{"compound": "Zr2N2O", "space_group": "C2/m", "system": "+3% biaxial strain in the (100) plane, other dimensions held", "method": "MACE-MPA-0 (machine-learned potential)", "strain energy [meV/atom]": 31.69, "⟨σ∥⟩ (tension positive) [GPa]": 12.44}
{"compound": "monoclinic Sn2PbGeSe2Te2", "space_group": "Pm", "system": "ε_biax = +1.6% in the (001) plane, all other strains zero", "method": "rVV10", "strain energy [meV/atom]": 3.607, "⟨σ∥⟩ (tension positive) [GPa]": 1.102}
{"compound": "monoclinic niobium diarsenide", "space_group": "C2/m", "system": "(001) biaxial strain, ε = -1.2%", "method": "r2SCAN meta-GGA", "strain energy [meV/atom]": 5.204, "⟨σ∥⟩ (tension positive) [GPa]": -3.724}
{"compound": "tetragonal K2TeBr4I2", "space_group": "I4/m", "system": "(001) biaxial strain, ε = -3%", "method": "r2SCAN meta-GGA", "strain energy [meV/atom]": 3.774, "⟨σ∥⟩ (tension positive) [GPa]": -0.605}
{"compound": "cubic C4H12Br4FeP", "space_group": "F-43m", "system": "ε_biax = +2% in the (001) plane, all other strains zero", "method": "SevenNet-l3i5+D3(BJ) (machine-learned potential)", "strain energy [meV/atom]": 0.723, "⟨σ∥⟩ (tension positive) [GPa]": 0.384}
{"compound": "tetragonal Cs2HgGeSe4", "space_group": "I-42m", "system": "-3.6% strain along [110], no Poisson relaxation", "method": "DFT-LDA", "strain energy [meV/atom]": 4.577, "tension-positive uniaxial stress [GPa]": -1.348}
{"compound": "trigonal ordered Ge0.75Si0.25", "space_group": "P3m1", "system": "(0001) biaxial strain, ε = +1%", "method": "PET-OMat-S (machine-learned potential)", "strain energy [meV/atom]": 2.295, "⟨σ∥⟩ (tension positive) [GPa]": 1.579}
{"compound": "orthorhombic ordered W0.5Mo0.5", "space_group": "Cmm2", "system": "ε_biax = +3% in the (001) plane, all other strains zero", "method": "PET-OMat-S (machine-learned potential)", "strain energy [meV/atom]": 51.54, "⟨σ∥⟩ (tension positive) [GPa]": 16.04}